At the r2SCAN level, La3Ni2Si3 (Cmcm) shows a nickel electric field gradient (Vzz) of 1.01 ×10²¹ V/m², a η of the EFG at Ni of 0.49, a magnitude of the Ni quadrupole coupling constant of 3.94 MHz and a highest pure quadrupole resonance frequency of nickel of 2.05 MHz.